Calculated properties

Within r²SCAN+rVV10, RaNbO3 (P63/mmc) is found to have a volume of the unit cell of 436.2 Å³, a number of atoms in the cell of 30 and a volume per atom of 14.54 Å³.